Calculated properties

* Ca2V2O7 (C2/m): DFT (r2SCAN) vibrational entropy (50 K) 16 J/(mol K), vibrational entropy (100 K) 58 J/(mol K), vibrational entropy (200 K) 148 J/(mol K), vibrational entropy (298 K) 223 J/(mol K), vibrational entropy (600 K) 384 J/(mol K), vibrational entropy (1000 K) 515 J/(mol K); vs observed: Ca2V2O7 (P-1): standard entropy 220.5 J/(mol K) (298 K)
* MgSeO₃·2H₂O (P2₁/c): DFT (r2SCAN) isochoric heat capacity (50 K) 22 J/(mol K), isochoric heat capacity (100 K) 64 J/(mol K), isochoric heat capacity (200 K) 121 J/(mol K), isochoric heat capacity (298 K) 157 J/(mol K), isochoric heat capacity (600 K) 207 J/(mol K), isochoric heat capacity (1000 K) 232 J/(mol K)
* Al₅TaTi₂ (Pmmm): PET-OMAD-S (machine-learned potential) lowest optical phonon at the zone centre (negative if imaginary) 141.3 cm⁻¹, mean linear thermal expansion coefficient at 300 K 9.495 10⁻⁶/K, mean Grüneisen parameter at 300 K 1.429, heat capacity at constant pressure at 300 K 179.44 J/(mol K), entropy at 298.15 K 194.80 J/(mol K)
* Zn₅HfSc₄ (P4/mmm): DFT (r2SCAN) energy above hull 10 meV/atom, cohesive energy 3.35 eV/atom, states at Fermi level 0.72 per eV per atom, unenhanced Sommerfeld coefficient 16.9 mJ/(mol K²), density 6.22 g/cm³, formation energy with spin-orbit coupling -0.367 eV/atom
* NiBa₂Po₃O₁₂ (R3̄m): DFT (r2SCAN) energy above hull 163 meV/atom, cohesive energy 4.03 eV/atom, states at Fermi level 0.10 per eV per atom, unenhanced Sommerfeld coefficient 4.5 mJ/(mol K²), density 6.63 g/cm³, formation energy with spin-orbit coupling -1.173 eV/atom
* Ni3Ga7 with Zn on 3 of 14 Ga sites: DFT (r2SCAN) (remark: it fails the test of stability) volume change on forming from the elements -8.25 %, heat of formation -0.241 eV/atom, energy above competing phases 0.079 eV/atom
* AuSb₂O₆ (P4₂/mnm): DFT (r2SCAN) energy above hull 109 meV/atom, cohesive energy 3.86 eV/atom, states at Fermi level 0.16 per eV per atom, unenhanced Sommerfeld coefficient 3.42 mJ/(mol K²), density 8.02 g/cm³, formation energy with spin-orbit coupling -1.011 eV/atom
* In₂Pd₉Ta (P4/mmm): DFT (r2SCAN) energy above hull 0.0 meV/atom, cohesive energy 4.67 eV/atom, states at Fermi level 0.25 per eV per atom, unenhanced Sommerfeld coefficient 7.2 mJ/(mol K²), density 12.05 g/cm³, formation energy with spin-orbit coupling -0.529 eV/atom